Task: estimate the r2SCAN+rVV10 result for Cs2SiCl6 (space group Fm-3m).
Answer: shear modulus 8 GPa and Young's modulus 21 GPa

Task: estimate the r2SCAN result for Ca$_3$H$_2$Sn (space group Cmcm, No. 63).
Answer: mean electron effective mass 0.31 m_e

Task: estimate the r2SCAN result for the (110) Ga$_2$In$_3$Te$_5$ surface (space group I4/mmm, No. 139) (d$_{slab}$ = 9.1 Å) (remark: doubtful).
Answer: density of states within about 0.2 eV of the Fermi level 0.400 states/eV per atom

Task: estimate the r2SCAN result for AsFeNi$_6$ (space group P4/mmm, No. 123).
Answer: mean Bader basin volume (Fe) 10.1 Å³, mean Bader basin volume (Ni) 10.7 Å³ and mean Bader basin volume (As) 14.2 Å³

Task: estimate the rVV10 result for GePbSe$_2$Sn$_2$Te$_2$ (space group Pm, No. 6).
Answer: lowest optical phonon at the zone centre (negative if imaginary) 17.81 cm⁻¹

Q: What does r2SCAN give for FeY$_4$Zn (space group C2/c, No. 15)?
A: The calculated band gap is 0.00 eV.

Q: What does HSE06 give for the (101) CuLaMgSe$_3$ surface (space group P2$_1$/m, No. 11) (terminated by Se over Mg, from the bulk band edges)?
A: The surface ionization energy is 5.63 eV.

Q: What does r2SCAN give for the (11$\bar{2}$0) AlHf$_2$MgNi$_4$ surface (space group P$\bar{3}$m1, No. 164) (d$_{slab}$ = 10.3 Å)?
A: The work function is 4.25 eV.

Task: estimate the r2SCAN result for the (130) surface of Hf6Zr3N (space group Cmc21).
Answer: surface energy 1.89 J/m2

Task: estimate the r2SCAN with hybrid band edges result for a BaO/InAs stack (remark: a learned potential made the glass; this method failed its lab check).
Answer: electron barrier 2.493 eV and hole barrier 0.967 eV

Q: What does r2SCAN give for LaNO$_4$ (space group Pmmn, No. 59)?
A: The formation energy is -1.79 eV/atom.

Task: estimate the PBEsol result for the (110) AlF$_4$Na surface (space group Cmcm, No. 63) (d$_{slab}$ = 7.1 Å).
Answer: surface electron affinity 1.90 eV

Q: What does r2SCAN+rVV10 give for a hexagonal ZrNi$_3$(10$\bar{1}$0)/tetragonal AlGaAs$_2$(100) [zincblende (110)] stack?
A: The shortest distance across is 2.25 Å and the interface dipole is 0.37 eV.

Task: estimate the r2SCAN+SOC result for electrons in the conduction band of Al$_2$GeSe (space group I$\bar{4}$2d, No. 122).
Answer: Seebeck coefficient at 300 K (doping 1e+18 per cm³) -441 μV/K, Seebeck coefficient at 300 K (doping 1e+19 per cm³) -250 μV/K, Seebeck coefficient at 300 K (doping 1e+20 per cm³) -102 μV/K and Seebeck coefficient at 300 K (doping 1e+21 per cm³) -28 μV/K

Task: estimate the r2SCAN result for Fe$_2$Si (space group P$\bar{3}$m1, No. 164).
Answer: rms displacement at 298 K (Fe, c) 0.054 Å, rms displacement at 298 K (Fe, perpendicular to c) 0.055 Å, rms displacement at 298 K (Si, c) 0.061 Å and rms displacement at 298 K (Si, perpendicular to c) 0.060 Å

Q: What does r2SCAN+rVV10 give for melt-quenched amorphous B$_{74}$N$_{26}$ (3.061 g/cm3) (remark: a learned potential made the glass; the glass is under strong stress)?
A: The electronic dielectric constant is 13.5 and the static dielectric constant is 19.6.

Q: What does r2SCAN give for B$_{12}$Ti (space group Fm$\bar{3}$m, No. 225)?
A: The volume is 7.6 Å³/atom.

Q: What does r2SCAN give for Au$_4$CaCuGa$_2$ (space group R$\bar{3}$m, No. 166)?
A: The field gradient Vzz (Ca) is 0.29 ×10²¹ V/m², the field gradient's asymmetry (Ca) is 0.00, the quadrupole coupling size (Ca) is 0.287 MHz, the highest NQR line (Ca) is 0.062 MHz, the field gradient Vzz (Cu) is 0.72 ×10²¹ V/m² and the field gradient's asymmetry (Cu) is 0.00.

Task: estimate the r2SCAN result for Ir$_4$ScZnZr$_2$ (space group R$\bar{3}$m, No. 166).
Answer: electrons per atom (filled shells, Zn 3d) 10 and band centre from the Fermi level (filled shells, Zn 3d) -7.56 eV

Q: What does PBEsol give for the (10$\bar{1}$0) Nb surface (space group P6$_3$/mmc, No. 194) (d$_{slab}$ = 9.4 Å)?
A: The calculated band gap is 0.00 eV.
As measured, bulk Nb (phase not stated) has a band gap of 0 eV (a metal, no gap).

Task: estimate the r2SCAN+rVV10 result for MoSSe (space group P$\bar{3}$m1, No. 164).
Answer: electron density of states mass 2.6 m_e, effective density of conduction states at 300 K 1.1e+20 per cm³, distance to the next conduction band 0.02 eV, hole mass 1.1 m_e, hole density of states mass 1.1 m_e and effective density of valence states at 300 K 2.8e+19 per cm³

Task: estimate the HSE06+SOC result for the CdSe–Hg$_x$Zn$_{1-x}$Te (x = 0.3125) heterointerface grown on GaSb(001).
Answer: electron barrier from the first layer into the second 0.688 eV, hole barrier from the first layer into the second -0.961 eV, calculated first layer's gap 1.388 eV and calculated second layer's gap 1.115 eV

Task: estimate the MACE-MPA-0+D3(BJ) (machine-learned potential) result for Al$_4$GaInP$_2$Sb$_4$ (space group Cm, No. 8).
Answer: volume 26.5 Å³/atom

Q: What does r2SCAN give for the (001) surface of HfFeGa5 (space group P4/mmm) (ending in 2 Ga over Fe and, on the other side, ending in HfGa over 2 Ga)?
A: The mean surface energy is 1.26 J/m² and the mean tensile surface stress averaged over directions is 1.8 N/m.

Q: What does r2SCAN give for the (100) Na$_2$O$_7$S$_2$ surface (space group P$\bar{1}$, No. 2) (terminated by half a layer of O over half a layer of O and O)?
A: The surface energy is 0.28 J/m2.

Q: What does r2SCAN give for the (11$\bar{2}$0) LiNbO3-type MgO$_3$Ti surface (terminated by O over O and O)?
A: The outer atoms move out from slab middle (O) is -0.08 Å.

Q: What does r2SCAN+SOC give for AgCr$_2$O$_8$Y (space group I$\bar{4}$, No. 82) (remark: The undoped crystal's own electrons and holes change the coefficient by 10 μV/K or more up to 10¹⁸ per cm³ at 900 K, and the second set's often at heavier doping and lower temperature too. Those values hang on the gap, and on giving electrons and holes the same relaxation time. r2SCAN usually makes a gap too narrow. HSE06 gives these bands a gap of 2.37 eV; The holes are so heavy that they may hop rather than move in bands, which the calculation assumes)?
A: The undoped Seebeck coefficient (a, 900 K) is -596 μV/K and the undoped Seebeck coefficient (c, 900 K) is -698 μV/K.

Task: estimate the r2SCAN+rVV10 result for a trigonal La$_2$O$_3$(0001)/palmierite-type Ba$_3$V$_2$O$_8$(0001) stack.
Answer: work of separation 0.783 J/m², shortest distance across 2.45 Å and interface dipole 1.94 eV

Task: estimate the r2SCAN+SOC result for Ag2TiTeO6 (space group R3) (remark: The undoped crystal's own electrons and holes change the coefficient by 10 μV/K or more up to 10¹⁸ per cm³ at 900 K, and the second set's often at heavier doping and lower temperature too. Those values hang on the gap, and on giving electrons and holes the same relaxation time. r2SCAN usually makes a gap too narrow. HSE06 gives these bands a gap of 2.41 eV).
Answer: undoped Seebeck coefficient with scattering by density of states (900 K) -664 μV/K

Task: estimate the r2SCAN result for SiV (space group P2$_1$3, No. 198).
Answer: permittivity at 633 nm (ε1) 2.1 and permittivity at 633 nm (ε2) 20

Task: estimate the r2SCAN+rVV10 result for a tetragonal Nb$_4$O$_5$(201)/tetragonal MgF$_2$(110) stack.
Answer: shortest distance across 1.96 Å

Q: What does r2SCAN+rVV10 give for LaSbY (space group P4/nmm, No. 129)?
A: The states at the Fermi level is 0.74 per eV per atom.